First-principles data

Within r2SCAN+rVV10, Tl2BaSe2 (P-3m1) is found to have a mean hole mass within the layers of 0.46 mₑ.